DFT results

According to HSE06+SOC, alpha-tin monoxide has a undoped conductivity over relaxation time (a, 300 K) of 0.018 ×10¹⁸ per Ω m s, a undoped conductivity over relaxation time (a, 600 K) of 0.59 ×10¹⁸ per Ω m s, a undoped conductivity over relaxation time (a, 900 K) of 2.3 ×10¹⁸ per Ω m s, a undoped conductivity over relaxation time (c, 300 K) of 0.015 ×10¹⁸ per Ω m s, a undoped conductivity over relaxation time (c, 600 K) of 0.46 ×10¹⁸ per Ω m s and a undoped conductivity over relaxation time (c, 900 K) of 1.8 ×10¹⁸ per Ω m s.

At the r²SCAN+SOC level, ordered Sn<sub>0.5</sub>Ge<sub>0.5</sub>S (Pmc2<sub>1</sub>) (remark: The undoped crystal's own electrons and holes change the coefficient by 10 μV/K or more up to 10¹⁸ per cm³ at 900 K, and the second set's often at heavier doping and lower temperature too. Those values hang on the gap, and on giving electrons and holes the same relaxation time. r2SCAN usually makes a gap too narrow. HSE06 gives these bands a gap of 1.28 eV) shows a undoped conductivity over relaxation time (600 K) of 0.00017 ×10¹⁸ per Ω m s and a undoped conductivity over relaxation time (900 K) of 0.011 ×10¹⁸ per Ω m s.

At the r²SCAN+SOC level, PtSiS (Pca2<sub>1</sub>) shows a undoped conductivity over relaxation time (a, 900 K) of 0.0018 ×10¹⁸ per Ω m s, a undoped conductivity over relaxation time (b, 900 K) of 0.0015 ×10¹⁸ per Ω m s and a undoped conductivity over relaxation time (c, 900 K) of 0.0019 ×10¹⁸ per Ω m s.

At the r²SCAN+SOC level, ZnIn<sub>2</sub>TeS<sub>3</sub> (P1) shows a undoped conductivity over relaxation time (best conducting, 900 K) of 0.00056 ×10¹⁸ per Ω m s, a undoped conductivity over relaxation time (second, 900 K) of 0.00032 ×10¹⁸ per Ω m s and a undoped conductivity over relaxation time (third, 900 K) of 0.00032 ×10¹⁸ per Ω m s.

At the r²SCAN+SOC level, YZnPO (R-3m) shows a undoped conductivity over relaxation time (900 K) of 0.0011 ×10¹⁸ per Ω m s.

According to HSE06+SOC, SrIr2P2 (P3221) has a undoped conductivity over relaxation time (a, 300 K) of 0.00027 ×10¹⁸ per Ω m s, a undoped conductivity over relaxation time (a, 600 K) of 0.091 ×10¹⁸ per Ω m s, a undoped conductivity over relaxation time (a, 900 K) of 0.75 ×10¹⁸ per Ω m s, a undoped conductivity over relaxation time (c, 300 K) of 0.00040 ×10¹⁸ per Ω m s, a undoped conductivity over relaxation time (c, 600 K) of 0.15 ×10¹⁸ per Ω m s and a undoped conductivity over relaxation time (c, 900 K) of 1.3 ×10¹⁸ per Ω m s.

According to r²SCAN+SOC, BaSc<sub>2</sub>S<sub>4</sub> (barium scandium sulfide) (Pnma) has a undoped conductivity over relaxation time (a, 900 K) of 0.00015 ×10¹⁸ per Ω m s, a undoped conductivity over relaxation time (b, 900 K) of 0.00032 ×10¹⁸ per Ω m s and a undoped conductivity over relaxation time (c, 900 K) of 0.00014 ×10¹⁸ per Ω m s.

According to r²SCAN+SOC, ordered Hg<sub>0.5</sub>Zn<sub>0.5</sub>Se (I-42d) (remark: The undoped crystal's own electrons and holes change the coefficient by 10 μV/K or more up to 10¹⁸ per cm³ at 600 K and up to 10¹⁹ at 900 K, and the second set's often at heavier doping and lower temperature too. Those values, of which some even have their sign reversed, hang on the gap, and on giving electrons and holes the same relaxation time. r2SCAN usually makes a gap too narrow. HSE06 gives these bands a gap of 0.92 eV) has a undoped conductivity over relaxation time (a, 300 K) of 0.00055 ×10¹⁸ per Ω m s, a undoped conductivity over relaxation time (a, 600 K) of 0.072 ×10¹⁸ per Ω m s, a undoped conductivity over relaxation time (a, 900 K) of 0.44 ×10¹⁸ per Ω m s, a undoped conductivity over relaxation time (c, 300 K) of 0.00056 ×10¹⁸ per Ω m s, a undoped conductivity over relaxation time (c, 600 K) of 0.072 ×10¹⁸ per Ω m s and a undoped conductivity over relaxation time (c, 900 K) of 0.44 ×10¹⁸ per Ω m s.

According to HSE06+SOC, HgCd<sub>2</sub>O<sub>3</sub> (mercury cadmium oxide) (R-3m) has a undoped conductivity over relaxation time (900 K) of 0.0037 ×10¹⁸ per Ω m s.

According to HSE06+SOC, Bi2Sn4Se7 (C2/m) has a undoped conductivity over relaxation time (best conducting, 300 K) of 17 ×10¹⁸ per Ω m s, a undoped conductivity over relaxation time (best conducting, 600 K) of 34 ×10¹⁸ per Ω m s, a undoped conductivity over relaxation time (best conducting, 900 K) of 49 ×10¹⁸ per Ω m s, a undoped conductivity over relaxation time (second, 300 K) of 6.1 ×10¹⁸ per Ω m s, a undoped conductivity over relaxation time (second, 600 K) of 12 ×10¹⁸ per Ω m s and a undoped conductivity over relaxation time (second, 900 K) of 17 ×10¹⁸ per Ω m s.

At the r²SCAN+SOC level, HgCdSe2 (Cm) (remark: The undoped crystal's own electrons and holes change the coefficient by 10 μV/K or more up to 10¹⁹ per cm³ at 300 K, up to 10¹⁹ at 600 K and up to 10²⁰ at 900 K, and the second set's often at heavier doping and lower temperature too. Those values, of which some even have their sign reversed, hang on the gap, and on giving electrons and holes the same relaxation time. r2SCAN usually makes a gap too narrow. HSE06 gives these bands a gap of 0.54 eV) shows a undoped conductivity over relaxation time (best conducting, 300 K) of 0.18 ×10¹⁸ per Ω m s, a undoped conductivity over relaxation time (best conducting, 600 K) of 0.82 ×10¹⁸ per Ω m s, a undoped conductivity over relaxation time (best conducting, 900 K) of 1.8 ×10¹⁸ per Ω m s, a undoped conductivity over relaxation time (second, 300 K) of 0.17 ×10¹⁸ per Ω m s, a undoped conductivity over relaxation time (second, 600 K) of 0.78 ×10¹⁸ per Ω m s and a undoped conductivity over relaxation time (second, 900 K) of 1.7 ×10¹⁸ per Ω m s.

At the HSE06+SOC level, MgInGaTe<sub>4</sub> (magnesium indium gallium telluride) (I-4) shows a undoped conductivity over relaxation time (900 K) of 6.9e-05 ×10¹⁸ per Ω m s.